DFT results

[optB88-vdW] CuY2Mg [P4/mmm]: conventional cell volume = 96.01 Å³, number of atoms in the cell = 4
[r²SCAN] Ir2Ta3Ti3 [R32]: conventional cell volume (hexagonal axes) = 388.6 Å³, number of atoms in the cell = 24, volume per atom = 16.19 Å³
[PBE+D4] zincblende aluminum phosphide: conventional cell volume (Z = 4) = 161.9 Å³
[r²SCAN] TiAl2SrO6 [I-42m]: conventional cell volume = 197.8 Å³, number of atoms in the cell = 20
[PET-OMat-S+D3(BJ) (machine-learned potential)] Ga4P2AsSb [Pm]: conventional cell volume = 183.5 Å³, number of atoms in the cell = 8, volume per atom = 22.94 Å³
[SevenNet-l3i5 (machine-learned potential)] GaB2N2P [P3m1]: conventional cell volume = 56.38 Å³, number of atoms in the cell = 6
[r²SCAN] geikielite (magnesium titanate): conventional cell volume (hexagonal axes) = 306.9 Å³, number of atoms in the cell = 30
[rev-vdW-DF2] Al3B5As8 [Pm]: conventional cell volume (Z = 1) = 272.8 Å³, volume per atom = 17.05 Å³